DFT results

MgFeCu2 (P-1)
functional: r2SCAN
conventional cell volume: 652.8 Å³
number of formula units Z: 12

Ca2Mg3Au2 (C2/m)
functional: r2SCAN
conventional cell volume: 332.9 Å³
number of formula units Z: 2

TiSe2O6 (P21/c)
functional: PBE
conventional cell volume (Z = 2): 272.3 Å³
volume per atom: 15.13 Å³

digallium monoxide (P6_3mc)
functional: MS-PBEl
conventional cell volume: 103.9 Å³
number of formula units Z: 2
volume per atom: 17.32 Å³

Mg4ZnCd3Hg4 (P-43m)
functional: PBEsol
conventional cell volume: 276.6 Å³
number of formula units Z: 1
volume per atom: 23.05 Å³

CaAuZn2 (P2_1/m)
functional: MACE-MPA-0 (machine-learned potential)
conventional cell volume (8 atoms): 160.2 Å³

Ag2AlGaTe4 (Pc)
functional: PBEsol
conventional cell volume: 476.7 Å³
number of formula units Z: 2

ZrIrSb (P-42m)
functional: r2SCAN
conventional cell volume (12 atoms): 260.1 Å³

Hf3Ni2RhGa3 (P-62m)
functional: r2SCAN
conventional cell volume (9 atoms): 141.1 Å³

2H-tungsten(IV) sulfide
functional: rev-vdW-DF2
conventional cell volume: 108.2 Å³
number of atoms in the cell: 6
volume per atom: 18.03 Å³

Ga3TiN4 (Pm-3m)
functional: r2SCAN
conventional cell volume (8 atoms): 77.20 Å³
volume per atom: 9.650 Å³

YIrC2 (Amm2)
functional: optB88-vdW
conventional cell volume (8 atoms): 109.2 Å³

Nb3GeN (Cmcm)
functional: r2SCAN
conventional cell volume: 289.6 Å³
number of formula units Z: 4

KFe2GeN (Cmcm)
functional: r2SCAN
conventional cell volume: 319.6 Å³
number of formula units Z: 4

phosphorus(V) iodide (P4/nmm)
functional: rev-vdW-DF2
conventional cell volume: 463.7 Å³
number of formula units Z: 2
volume per atom: 38.65 Å³

Ca3Ga3Si2SbO14 (P321)
functional: SevenNet-l3i5 (machine-learned potential)
conventional cell volume: 294.6 Å³
number of formula units Z: 1